Simulation summary

- SnAs4Te7 (P-3m1): r²SCAN+rVV10 (remark: has imaginary modes) largest imaginary phonon frequency -40 cm-1
- Zn2FeV3O8 (R-3m): r²SCAN+U (remark: has imaginary modes) largest imaginary phonon frequency -315 cm-1, maximum phonon wavenumber 702 cm-1
- Sr3SnTe4 (No. 123): r²SCAN+rVV10 (remark: has imaginary modes) largest imaginary phonon frequency -66 cm-1, maximum phonon wavenumber 164 cm-1, highest zone-centre LO frequency 164 cm-1
- K2TeBr6 (potassium hexabromotellurate) (No. 128): r²SCAN+rVV10 (remark: has imaginary modes) largest imaginary phonon frequency -21 cm-1, maximum phonon wavenumber 225 cm-1, highest zone-centre LO frequency 225 cm-1
- AgPO2F2 (C2/c): DFT-r2SCAN (remark: has imaginary modes) largest imaginary phonon frequency -20 cm-1, maximum phonon wavenumber 1270 cm-1
- Li4TeO5 (No. 2): DFT-r2SCAN (remark: has imaginary modes) largest imaginary phonon frequency -35 cm-1, maximum phonon wavenumber 797 cm-1, highest zone-centre LO frequency 797 cm-1
- CaLaGa3O7 (No. 35): DFT-r2SCAN (remark: has imaginary modes) largest imaginary phonon frequency -30 cm-1, maximum phonon wavenumber 807 cm-1, highest zone-centre LO frequency 807 cm-1